r2SCAN meta-GGA gives Ca₃P₄Si₂ in P2₁/c, #14 an incompressibility of 62 GPa.